Computed values

YRhZn<sub>4</sub> in #216 by r2SCAN → modulus of rigidity 64.0 GPa, Young modulus 163 GPa, Poisson's ratio σ 0.27, mass density 8.13 g/cm3, bulk modulus −V(∂P/∂V) 120 GPa, universal anisotropic index 0.01
D019 Co<sub>3</sub>Pt in #194 by r2SCAN → modulus of rigidity 96.8 GPa, Young modulus 255 GPa, Poisson's ratio σ 0.32, mass density 12.9 g/cm3, bulk modulus −V(∂P/∂V) 229 GPa, universal anisotropic index 0.16
Sr4PdCu3 in Pmm2 by r2SCAN → modulus of rigidity 17.5 GPa, Young modulus 44.3 GPa, Poisson's ratio σ 0.26, mass density 4.79 g/cm3, bulk modulus −V(∂P/∂V) 30.6 GPa, universal anisotropic index 0.48
Ni5Zn2Ge in I4/mmm by r2SCAN → modulus of rigidity 72.1 GPa, Young modulus 192 GPa, Poisson's ratio σ 0.33, mass density 9.11 g/cm3, bulk modulus −V(∂P/∂V) 188 GPa, universal anisotropic index 1.5
ScMgCuAu in #216 by PBEsol → modulus of rigidity 38 GPa, Young modulus 102 GPa
Sr<sub>2</sub>PtZn<sub>3</sub> in #69 by r2SCAN → modulus of rigidity 17.8 GPa, Young modulus 47.5 GPa, Poisson's ratio σ 0.34, mass density 6.49 g/cm3, bulk modulus −V(∂P/∂V) 45.5 GPa, universal anisotropic index 0.23
Fe<sub>3</sub>Sc<sub>2</sub>GaO<sub>9</sub> in #165 by r²SCAN+U → modulus of rigidity 77 GPa, Young modulus 203 GPa
MgAu<sub>8</sub>In<sub>2</sub> in #71 by r2SCAN → modulus of rigidity 18.4 GPa, Young modulus 52.4 GPa, Poisson's ratio σ 0.42, mass density 14.6 g/cm3, bulk modulus −V(∂P/∂V) 115 GPa, universal anisotropic index 1.0
Ag<sub>2</sub>SiSe<sub>3</sub> in #9 by r2SCAN → modulus of rigidity 16 GPa, Young modulus 42 GPa
ordered Sn<sub>0.5</sub>Ge<sub>0.5</sub>As in #46 by r2SCAN → modulus of rigidity 32.3 GPa, Young modulus 83.1 GPa, Poisson's ratio σ 0.29, mass density 6.22 g/cm3, bulk modulus −V(∂P/∂V) 61.8 GPa, universal anisotropic index 3.2
Mn<sub>2</sub>GaSi in #107 by r2SCAN → modulus of rigidity 89 GPa, Young modulus 214 GPa
Ni<sub>6</sub>InSb in #25 by r2SCAN → modulus of rigidity 62.2 GPa, Young modulus 168 GPa, Poisson's ratio σ 0.35, mass density 9.75 g/cm3, bulk modulus −V(∂P/∂V) 183 GPa, universal anisotropic index 0.31
V<sub>2</sub>Ni<sub>9</sub>Ag in #123 by r2SCAN → modulus of rigidity 98.8 GPa, Young modulus 257 GPa, Poisson's ratio σ 0.30, mass density 9.08 g/cm3, bulk modulus −V(∂P/∂V) 217 GPa, universal anisotropic index 0.60
MnO(SO4) in C2/c by r²SCAN+U → modulus of rigidity 56.7 GPa, Young modulus 141 GPa, Poisson's ratio σ 0.24, mass density 3.58 g/cm3, bulk modulus −V(∂P/∂V) 89.3 GPa, universal anisotropic index 1.4
Ba3SrMg4F16 in Cm by r2SCAN → modulus of rigidity 34.0 GPa, Young modulus 86.8 GPa, Poisson's ratio σ 0.28, mass density 4.39 g/cm3, bulk modulus −V(∂P/∂V) 61.5 GPa, universal anisotropic index 0.72
C<sub>24</sub>H<sub>18</sub>BrCo<sub>2</sub>KO<sub>8</sub> in #2 by r²SCAN+rVV10 → modulus of rigidity 7.9 GPa, Young modulus 20.6 GPa, Poisson's ratio σ 0.31, mass density 2.05 g/cm3, bulk modulus −V(∂P/∂V) 17.2 GPa, universal anisotropic index 3.5